{"formula": "Fe-Pt compound Fe13Pt3", "sg": "Amm2, no. 38", "xc": "r2SCAN+DMFT at 600 K with a fixed double counting", "magnetic-ion contribution to the states at the poorer edge of the DMFT gap (0 if there is no gap or a wide band sets it) [%]": 0.00, "average long-lived magnetic moment of the Fe atoms from DMFT [μB]": 2.12}
{"formula": "yttrium iron nickel silicide (Y4Fe6NiSi9)", "sg": "C2, no. 5", "case": "double counting: fixed, bands: pbesol, kelvin: 600", "xc": "PBEsol+DMFT at 600 K with a fixed double counting", "magnetic-ion contribution to the states at the poorer edge of the DMFT gap (0 if there is no gap or a wide band sets it) [%]": 0.00}
{"formula": "Mn2FeB2", "sg": "P4/mbm", "case": "double counting: fixed, bands: r2scan, kelvin: 300", "xc": "r2SCAN+DMFT at 300 K with a fixed double counting", "magnetic-ion contribution to the states at the poorer edge of the DMFT gap (0 if there is no gap or a wide band sets it) [%]": 0.00}
{"formula": "Mn-Co-Al compound Mn2Co3Al", "sg": "P-3m1, no. 164", "case": "double counting: fixed, bands: r2scan, kelvin: 600", "xc": "r2SCAN+DMFT at 600 K with a fixed double counting", "magnetic-ion contribution to the states at the poorer edge of the DMFT gap (0 if there is no gap or a wide band sets it) [%]": 0.00}
{"formula": "ZrNb3Mn8", "sg": "Cm", "case": "double counting: fixed, bands: r2scan, kelvin: 600", "xc": "r2SCAN+DMFT at 600 K with a fixed double counting", "magnetic-ion contribution to the states at the poorer edge of the DMFT gap (0 if there is no gap or a wide band sets it) [%]": 0.00}
{"formula": "calcium ferrite-type NaTi2O4", "case": "double counting: fixed, bands: r2scan, kelvin: 600", "xc": "r2SCAN+DMFT at 600 K with a fixed double counting", "magnetic-ion contribution to the states at the poorer edge of the DMFT gap (0 if there is no gap or a wide band sets it) [%]": 0.00}
{"formula": "V2AsSe", "sg": "P-6m2, no. 187", "case": "double counting: fixed, bands: r2scan, kelvin: 600", "xc": "r2SCAN+DMFT at 600 K with a fixed double counting", "magnetic-ion contribution to the states at the poorer edge of the DMFT gap (0 if there is no gap or a wide band sets it) [%]": 0.00}
{"formula": "bismuth nickel oxide (Bi8Ni12O37)", "sg": "P23, no. 195", "case": "double counting: following, bands: pbesol, kelvin: 600", "xc": "PBEsol+DMFT at 600 K", "magnetic-ion contribution to the states at the poorer edge of the DMFT gap (0 if there is no gap or a wide band sets it) [%]": 0.00}
{"formula": "Mn-Au compound MnAu4", "sg": "I4/m, no. 87", "case": "double counting: fixed, bands: r2scan, kelvin: 600", "xc": "r2SCAN+DMFT at 600 K with a fixed double counting", "magnetic-ion contribution to the states at the poorer edge of the DMFT gap (0 if there is no gap or a wide band sets it) [%]": 0.00, "average long-lived magnetic moment of the Mn atoms from DMFT [μB]": 3.90}
{"formula": "titanium iron zinc carbide (TiFe2ZnC2)", "sg": "P6_3/mmc, no. 194", "case": "double counting: fixed, bands: r2scan, kelvin: 600", "xc": "r2SCAN+DMFT at 600 K with a fixed double counting", "magnetic-ion contribution to the states at the poorer edge of the DMFT gap (0 if there is no gap or a wide band sets it) [%]": 0.00}
{"formula": "V-Zn compound VZn2", "sg": "P6/mmm, no. 191", "xc": "PBEsol+DMFT at 600 K with a fixed double counting", "magnetic-ion contribution to the states at the poorer edge of the DMFT gap (0 if there is no gap or a wide band sets it) [%]": 0.00}
{"formula": "FeNi2Ge2As", "sg": "Pnma, no. 62", "case": "double counting: fixed, bands: r2scan, kelvin: 600", "xc": "r2SCAN+DMFT at 600 K with a fixed double counting", "magnetic-ion contribution to the states at the poorer edge of the DMFT gap (0 if there is no gap or a wide band sets it) [%]": 0.00}
{"formula": "half-Heusler TiPdSb", "case": "double counting: fixed, bands: r2scan, kelvin: 600", "xc": "r2SCAN+DMFT at 600 K with a fixed double counting", "magnetic-ion contribution to the states at the poorer edge of the DMFT gap (0 if there is no gap or a wide band sets it) [%]": 0.00}
{"formula": "Hf2VMn3", "sg": "P63/mmc", "case": "double counting: fixed, kelvin: 600", "xc": "r2SCAN+DMFT at 600 K with a fixed double counting", "magnetic-ion contribution to the states at the poorer edge of the DMFT gap (0 if there is no gap or a wide band sets it) [%]": 0.00}
{"formula": "Sc3Co4Pd2In2Sn", "sg": "Immm, no. 71", "case": "double counting: fixed, bands: r2scan, kelvin: 600", "xc": "r2SCAN+DMFT at 600 K with a fixed double counting", "magnetic-ion contribution to the states at the poorer edge of the DMFT gap (0 if there is no gap or a wide band sets it) [%]": 0.00}
{"formula": "Mn2Fe3", "sg": "C2/c", "xc": "PBEsol+DMFT at 600 K with a fixed double counting", "magnetic-ion contribution to the states at the poorer edge of the DMFT gap (0 if there is no gap or a wide band sets it) [%]": 0.00, "average long-lived magnetic moment of the Mn atoms from DMFT [μB]": 3.21}